Y3Pt2Sn4 (C2/m); r2SCAN meta-GGA; Re(ε) at 633 nm: 1.3; imaginary part of the dielectric function at 633 nm: 16
D022 Ga3Nb, -0.8% uniaxial strain along [001]; DFT (PBEsol); lowest ω_opt(Γ) (< 0 if imaginary): 92.72 cm-1; phonon-limited in-plane resistivity ρab at 300 K: 23.86 uOhm cm; phonon contribution to the c-axis resistivity at 300 K: 24.12 uOhm cm; total EPC strength λ: 0.121; electronic mean free path at T = 300 K: 25.81 nm
Mn3Ni2O24P6V (P1); r²SCAN+U; energy separation between the spin-up and spin-down valence band maxima: 0.03 eV; spin splitting between the conduction band edges: 0.47 eV
ordered GeSe0.75S0.25 (Pmn21); G0W0 from r²SCAN; electron lifetime τ(Ec + 15 eV) from G_0W_0: 0.40 fs
LiAg6Al (P4/mmm); SevenNet-l3i5 (machine-learned potential); enthalpy of formation: -0.11 eV atom⁻¹
4H-silicon carbide (P63mc), P–Ge complex (P_Si–Ge_Si); HSE06 hybrid DFT (remark: shallow levels aren't counted); sole stable charge state q: 1 e
At4Nb (C2/m); r²SCAN+rVV10 (remark: One compound that might be among its lowest competing phases, Nb6At11 (structure by analogy, space group Pccn, with 68 atoms in its primitive cell), went uncalculated, so the energy above the hull may be too low); E_hull: 0.0 meV atom⁻¹
CCa4N4 (Pnma), La substituting for Ca, site 4c at 0.14 0.25 0.76, in the growth that favours it most; r²SCAN with HSE06 band edges; formation energy with the Fermi level at midgap: -0.18 eV
AgCa3In2 (Cmmm); r2SCAN meta-GGA; compression modulus: 39 GPa
Fe8IrZr3 (R3m); r2SCAN meta-GGA; mean atomic volume: 14.3 A^3/atom
Rb2SnTe5 (I4/mcm); r²SCAN+rVV10; electron DOS mass mde: 0.53 m_0; electron effective density of states (Nc) at 300 K: 9.7e+18 cm^-3; energy of the next conduction band above the lowest one: 0.15 eV; effective mass of a hole (m*h): 0.86 m_0; valence band DOS mass: 1.1 m_0; valence-band effective DOS at 300 K: 3e+19 cm^-3
MnB4 (Pnnm); r2SCAN meta-GGA; a-axis thermal pressure coefficient at 300 K: 4.4 MPa/K; ∂Pb/∂T at constant strain at 300 K: 3.8 MPa/K; temperature derivative of thermal pressure in the c direction at 300 K: 3.6 MPa/K
AgO8S2Y (P21/m); r2SCAN meta-GGA; elastic modulus c46: 6.6 GPa
Au6InZr (Pmm2); r2SCAN meta-GGA; Drude plasma frequency: 4.15 eV; root-mean-square Fermi velocity: 5.53 ×10⁵ m/s; resistivity–mean free path product (ρλ): 17.4 ×10⁻¹⁶ Ω m²; lowest plasma frequency ωp: 3.70 eV; maximum plasma energy ħω_p: 4.76 eV; resistivity–mean free path product along the best axis: 13.4 ×10⁻¹⁶ Ω m²
Cr6TiW5 (Immm); r2SCAN meta-GGA; density of states at the Fermi level with spin-orbit coupling: 0.46 per eV per atom; SOC-corrected cohesive energy: 5.18 eV atom⁻¹
GeHfPt2 (Cmcm); r2SCAN meta-GGA; density of states at the Fermi level with spin-orbit coupling: 0.41 per eV per atom
Fdd2 Au2O3(110) on P-43m Cu3TaSe4(100); r²SCAN+rVV10 with HSE06 band edges; valence-band offset (film minus the substrate): -0.36 eV; conduction-band offset (film minus the substrate): -0.25 eV
BaNb2O6 (barium metaniobate) (Pmma), (010) face, outermost layer half a plane of BaO2, subsurface Nb2O4, from the bulk band edges; HSE06 hybrid DFT; surface EA: 3.12 eV
AsCe4S3 (I4/mmm); r2SCAN meta-GGA; magnetic moment: 0.01 μ_B/atom
Ir2Ni8Zn (C2/m); r2SCAN meta-GGA; first-neighbor distance r(Ni–Ni): 2.44 Å; shortest Ni–Ir bond length: 2.48 Å; shortest Ni–Zn bond length: 2.51 Å
Ca2GaIr4P3 (P-4m2); r2SCAN meta-GGA; average Bader volume of Ca: 12.2 Å³; average Bader volume of Ir: 20.4 Å³; average Bader volume of Ga: 12.2 Å³; average Bader volume of P: 15.1 Å³
GaPd9Sn2 (I4mm), neutral Pd vacancy (site 4 of 6), 24-atom cell, from the pure elements; N12 (remark: doubtful: it includes the strain energy of another functional's geometry); formation energy E_f: 1.34 eV
AcNa2S4Y (P2/m), at 6 GPa; MS-PBEl; mean atomic volume: 22.7 A^3/atom
CuPt3Zn2 (P4/mmm); r2SCAN meta-GGA; imaginary dielectric function ε2 (interband only) at 0.5 eV: 28; imaginary dielectric function ε2 (interband only) at 0.75 eV: 21; imaginary dielectric function ε2 (interband only) at 1 eV: 17; imaginary dielectric function ε2 (interband only) at 1.25 eV: 14; imaginary dielectric function ε2 (interband only) at 1.5 eV: 14; imaginary dielectric function ε2 (interband only) at 2 eV: 16
BrLiO3S (C2/m); HSE06 hybrid DFT; theoretical bandgap: 4.96 eV
In3S6Sc (R3); strained cells' stresses (r²SCAN+rVV10); input longitudinal modulus for the AMSET calculation: 127 GPa
Au2CuPS4 (P1), at 300 K; r2SCAN meta-GGA; cutoff frequency for 50% of the phonon heat transport: 20 cm-1; cutoff frequency for 90% of the phonon heat transport: 48 cm-1
Ag2BaF8Pb (I-4); r2SCAN meta-GGA; E_hull: 55 meV atom⁻¹; cohesive energy (E_coh): 3.79 eV atom⁻¹; ρ: 6.03 g cm⁻³; formation energy with SOC: -2.296 eV atom⁻¹
LiPa5S8 (C2); r2SCAN meta-GGA; ρλ product along the least favorable axis: 166 ×10⁻¹⁶ Ω m²
Pnma SrTa2O6(100) with a F-43m GaP(110) overlayer; r²SCAN+rVV10 with HSE06 band edges; valence-band offset (film minus the substrate): 4.19 eV; conduction-band offset (film minus the substrate): 1.60 eV
N5Ti2W3 (Ama2); r2SCAN meta-GGA; ρ: 12.10 g cm⁻³; cohesive energy (E_coh): 6.77 eV atom⁻¹; DOS(EF): 0.22 per eV per atom
Ba2BiFeO6 (Fm-3m); r²SCAN+U; first moment of the normalized barium partial phonon density of states: 106 cm-1; first moment of the normalized bismuth partial phonon density of states: 164 cm-1; first moment of the normalized iron partial phonon density of states: 229 cm-1; first moment of the normalized oxygen partial phonon density of states: 335 cm-1